r2SCAN gives aluminum orthoborate (AlBO3) (C2/c, No. 15) a shear modulus μ of 191 GPa and a Young's modulus (Y) of 461 GPa.
r2SCAN gives SrCa2 (Immm) a shear modulus μ of 7.9 GPa, a Young's modulus (Y) of 20.3 GPa, a ν of 0.28, a mass density of 1.96 g/cm3, a hydrostatic bulk modulus of 15.6 GPa and a universal anisotropic index of 3.3.
r2SCAN gives HfZr2NbZn8 (R3m, No. 160) a shear modulus μ of 78.7 GPa, a Young's modulus (Y) of 195 GPa, a ν of 0.24, a mass density of 8.46 g/cm3, a hydrostatic bulk modulus of 125 GPa and a universal anisotropic index of 0.00.
r2SCAN predicts that Nb12Sn3Bi (Fm-3, No. 202) has a shear modulus μ of 40 GPa and a Young's modulus (Y) of 112 GPa.
r²SCAN+U gives CaMnTi8(PO4)12 (R-3, No. 148) a shear modulus μ of 54.6 GPa, a Young's modulus (Y) of 136 GPa, a ν of 0.24, a mass density of 2.99 g/cm3, a hydrostatic bulk modulus of 87.7 GPa and a universal anisotropic index of 0.51.
r2SCAN predicts that Ca3Y3MgS8 (R-3m, No. 166) has a shear modulus μ of 44.0 GPa, a Young's modulus (Y) of 109 GPa, a ν of 0.23, a mass density of 3.21 g/cm3, a hydrostatic bulk modulus of 68.2 GPa and a universal anisotropic index of 0.50.
r2SCAN predicts that V3W2 (C2/m, No. 12) has a shear modulus μ of 59.6 GPa, a Young's modulus (Y) of 165 GPa, a ν of 0.39, a mass density of 12.1 g/cm3, a hydrostatic bulk modulus of 242 GPa and a universal anisotropic index of 0.66.
r2SCAN predicts that Hf2VFe3 (R-3m) has a shear modulus μ of 82.3 GPa, a Young's modulus (Y) of 205 GPa, a ν of 0.25, a mass density of 10.7 g/cm3, a hydrostatic bulk modulus of 134 GPa and a universal anisotropic index of 0.18.